DFT results

SrCoPuO5 (No. 15) by r2SCAN+U => energy above the convex hull 135 meV per atom, crystal density 6.42 g/cm^3